Calculated properties

Task: estimate the rev-vdW-DF2 result for an isolated sheet of graphite (C) [P63/mmc, No. 194] (2-layer stack).
Answer: energy of cleavage 0.4 J m⁻²